With r2SCAN, we obtain for Ba2N5W2 (space group C2/m) a number of electrons in occupied 5p states per Ba atom of 5.9, a normalized first moment of the occupied Ba 5p projected density of states about E_F of -14.22 eV, a number of electrons in occupied 5d states per W atom of 3.7, a normalized first moment of the occupied W 5d projected density of states about E_F of -5.47 eV, a number of electrons in occupied 2p states per N atom of 4.2 and a normalized first moment of the occupied N 2p projected density of states about E_F of -4.60 eV.
Calculations on C8H8Cl2CoN4S2 (space group C2/c) with r²SCAN+rVV10 yield a number of electrons in occupied 3d states per Co atom of 7.3, a barycentre of the filled part of the Co 3d band referenced to the valence band edge E_v of -2.00 eV, a number of electrons in occupied 2p states per C atom of 2.4, a barycentre of the filled part of the C 2p band referenced to the valence band edge E_v of -6.15 eV, a number of electrons in occupied 2p states per N atom of 3.3 and a barycentre of the filled part of the N 2p band referenced to the valence band edge E_v of -6.35 eV.